Computed values

When W substituting for Cr in L12 CrPd3 (Pm-3m) (1 in 8) is calculated with PBEsol+DMFT, the largest lasting moment of a d shell in the paramagnet is 4.149 μB and the largest instantaneous moment of a d shell is 4.268 μB.
When C49 titanium disilicide (600 K) is calculated with r²SCAN, the median speed (heat carriers along the best direction) is 2.8 km/s and the median lifetime (heat carriers along the best direction) is 3.9 ps.
When TaNaI6 (C2/m) (biaxial ε∥ = -1%, (010) plane) is calculated with HSE06+D3, the calculated smallest direct gap is 1.851 eV, the energy relative to the unstrained cell is 0.696 meV/atom and the mean in-plane stress, positive in tension is -0.249 GPa.
We ran r²SCAN on Na3Cs3As2 (R-3m) and found that its energy of formation is -0.46 eV/atom.
When SnS2 (Pna21) is calculated with r2SCAN+D3(BJ)-ATM, the static permittivity is 9.1. Measurements on SnS2 (P-3m1) find a static permittivity of 17.8 (in the basal plane, infrared reflectivity).
We ran WC on V2TiSi2 (P4/mbm) and found that its density of states within about 0.2 eV of the Fermi level is 0.380 states/eV per atom.
We ran HSE06+SOC on InSb/CdSe0.3125Te0.6875 on InSb(110) (remark: this method failed a lab check: barrier for electrons) and found that its electron barrier from the first layer into the second is 0.117 eV.
We ran r2SCAN+rVV10 on a-Ge32Sn14S54 (remark: a learned potential made the glass; its conductivities tend to be high) and found that its Cahill-Pohl minimum thermal conductivity at 300 K is 0.41 W/(m K), its Cahill-Pohl minimum thermal conductivity at high temperature is 0.42 W/(m K), its longitudinal speed of sound is 3.06 km/s and its transverse speed of sound is 1.69 km/s.